First-principles data

monoclinic ordered Hf0.25Zr0.75MnSi (Pm, #6)
functional: r2SCAN meta-GGA
bulk modulus K: 130 GPa